DFT results

1. Sn3SSe2 (I4/mmm, no. 139): PBE unit cell volume 327.2 Å³, number of atoms in the cell 12
2. GeSb2Se4 (R3m): rev-vdW-DF2 unit cell volume (hexagonal axes, 21 atoms) 545.8 Å³
3. HfTi2NbO8 (Imm2, no. 44): r2SCAN conventional cell volume (Z = 2) 271.9 Å³, volume per atom 11.33 Å³
4. InSbTe4 (C2/m, no. 12): SevenNet-l3i5 (machine-learned potential) cell volume V (12 atoms) 382.4 Å³
5. HfMn2Hg3 (P4/mmm, no. 123): r2SCAN unit cell volume (Z = 1) 114.2 Å³
6. Cr4Mg (I4/m, no. 87): HSEsol+SOC unit cell volume 119.8 Å³, number of atoms in the cell 10
7. TaPdCuIn (F-43m, no. 216): LDA unit cell volume 246.3 Å³, number of formula units Z 4
8. Mo2GaC MAX phase (P63/mmc): PBEsol unit cell volume (8 atoms) 104.0 Å³
9. TaNb2V2 (Cm, no. 8): PET-MAD-S 1.6 (machine-learned potential) unit cell volume (10 atoms) 164.4 Å³, volume per atom 16.44 Å³
10. Nb3AlC (Cmcm, no. 63): r2SCAN unit cell volume 301.0 Å³, number of formula units Z 4
11. BiGaO3 (Cm): PBEsol volume of the conventional unit cell 129.3 Å³, number of atoms in the cell 10, volume per atom 12.93 Å³
12. Sn3GeO4 (I4mm, no. 107): rVV10 unit cell volume 285.5 Å³, number of formula units Z 2
13. Cu3NbSe2S2 (Cmm2): r2SCAN volume of the conventional unit cell (16 atoms) 346.2 Å³
14. Pt2Fe3 (Immm, no. 71): PBE unit cell volume 136.3 Å³, number of formula units Z 2
15. Co3NiCu2Sn2 (Fmmm): PBEsol cell volume V 404.9 Å³, number of atoms in the cell 32, volume per atom 12.65 Å³
16. Nb2Ti2BiSb (I4mm, no. 107): PBEsol volume of the unit cell 236.4 Å³, number of atoms in the cell 12
17. Ca3Sn5 (Cmcm, no. 63): r2SCAN unit cell volume (32 atoms) 905.5 Å³, volume per atom 28.30 Å³
18. ScWO4 (Cmmm, no. 65): PBEsol volume of the conventional unit cell (Z = 2) 138.8 Å³
19. Na2OsVO6 (P21/c): r2SCAN unit cell volume (20 atoms) 210.0 Å³, volume per atom 10.50 Å³
20. 1T-NbSe2: r²SCAN+D3(BJ) cell volume (3 atoms) 65.59 Å³
21. Ni2MnTe3 (Pmmn, no. 59): r²SCAN+rVV10 unit cell volume (Z = 2) 264.2 Å³
22. MnZn (Pm-3m): PET-OMat-S (machine-learned potential) volume of the conventional unit cell 27.22 Å³, number of formula units Z 1
23. C13H13AgN4O4S (P-1): r²SCAN+rVV10 unit cell volume (Z = 2) 708.5 Å³
24. ZrCo2Si2 (I4/mmm, no. 139): PBEsol cell volume (10 atoms) 131.4 Å³